Task: estimate the HSE06 result for ZnPt2In in Pmm2.
Answer: unit cell volume 64.37 Å³, number of atoms in the cell 4 and volume per atom 16.09 Å³

Q: What does r2SCAN give for CaLa2HfO6 in P21/c?
A: The unit cell volume (Z = 2) is 289.6 Å³ and the volume per atom is 14.48 Å³.